{"compound": "Ce3 Se8 Tl3 Zr1", "space_group": "R-3m, #166", "method": "r²SCAN+rVV10", "energy above the ground-state hull [meV per atom]": 34, "cohesive energy of the solid [eV/atom]": 4.73, "D_calc [g/cc]": 6.14, "DFT+SOC formation energy [eV/atom]": -1.521}
{"compound": "C₆H₁₅N₃O₇", "space_group": "P2₁, #4", "system": "under 3 GPa", "method": "DSH", "calculated E_gap [eV]": 8.41}
{"compound": "Fe1 Nb2 Pt1", "space_group": "P4/mmm, #123", "method": "r2SCAN", "interband part of Im ε(ω) at a photon energy of 0.5 eV": 70, "interband part of Im ε(ω) at a photon energy of 0.75 eV": 67, "interband part of Im ε(ω) at a photon energy of 1 eV": 57, "interband part of Im ε(ω) at a photon energy of 1.25 eV": 43, "interband part of Im ε(ω) at a photon energy of 1.5 eV": 34, "interband part of Im ε(ω) at a photon energy of 2 eV": 24}
{"compound": "CdC₂O₄·3H₂O", "space_group": "P-1, #2", "method": "r²SCAN+rVV10", "intralayer electron effective mass [m₀]": 6.1, "conduction-band density-of-states effective mass [m₀]": 11, "effective conduction band density of states (300 K) [cm⁻³]": 9.2e+20, "energy separation to the next conduction band [eV]": 0.07, "mh [m₀]": 6.0, "hole effective mass parallel to the layers [m₀]": 4.6}